Computed values

SrPd2Bi (space group Pna21)
functional: PET-OMAD-S (machine-learned potential)
unit cell volume (Z = 4): 367.2 Å³
volume per atom: 22.95 Å³

C6H7BrO4 (space group P-1)
functional: r²SCAN+rVV10
unit-cell volume: 367.6 Å³
number of formula units Z: 2

InGaPSb (space group Cm)
functional: PBEsol
unit-cell volume: 644.2 Å³
number of formula units Z: 6
volume per atom: 26.84 Å³

scandium orthoaluminate (space group R3c)
functional: rigid-ion Morse (force field)
unit cell volume (hexagonal axes, 30 atoms): 301.2 Å³